Task: estimate the r2SCAN result for TiNb2C2 in R-3m.
Answer: logarithmic moment ω_log of the Eliashberg spectral function at the r2SCAN level 31.4 meV and electron–phonon coupling constant times mean square phonon energy in r2SCAN 459 meV²

Q: What does r2SCAN give for Zr5N4 in Cmmm?
A: The logarithmic moment ω_log of the Eliashberg spectral function at the r2SCAN level is 21.7 meV, the r2SCAN London penetration depth λ_L in the clean limit is 70 nm, the superconducting coherence length in the clean limit is 17 nm, the relative width of the superconducting gap distribution on the Fermi surface (r2SCAN functional) is 37 % and the electron–phonon coupling constant times mean square phonon energy in r2SCAN is 935 meV².